crystal  symmetry  theory  result
TlScIn₂F₆  R-3, #148  DFT-r2SCAN  ΔE_hull 76 meV per atom; atomization energy per atom 4.41 eV/atom; ρ 5.26 g cm⁻³; formation energy with SOC -2.768 eV/atom
Mg₃UN₄  I4/mmm, #139  DFT-r2SCAN  ΔE_hull 0.0 meV per atom; atomization energy per atom 5.03 eV/atom; ρ 6.67 g cm⁻³; formation energy with SOC -1.339 eV/atom
Tl₃BiNp₂O₉  P-3m1, #164  r2SCAN+U  ΔE_hull 37 meV per atom; ρ 9.78 g cm⁻³
CsNi(CN)₂Cl  I4/mmm, #139  DFT-r2SCAN  ΔE_hull 149 meV per atom; atomization energy per atom 4.99 eV/atom; ρ 3.32 g cm⁻³
RbThSe₂Cl  P2₁/m, #11  r2SCAN+rVV10  ΔE_hull 62 meV per atom; atomization energy per atom 4.85 eV/atom; ρ 4.84 g cm⁻³; formation energy with SOC -2.073 eV/atom
KNa₂NpO₄  Fmmm, #69  r2SCAN+U  ΔE_hull 18 meV per atom; ρ 5.60 g cm⁻³
C12H20N2O  P21  r2SCAN+rVV10  ΔE_hull 117 meV per atom; atomization energy per atom 4.50 eV/atom; ρ 1.24 g cm⁻³
Sr2SeO5  I4mm  DFT-r2SCAN  ΔE_hull 89 meV per atom; atomization energy per atom 4.60 eV/atom; ρ 4.67 g cm⁻³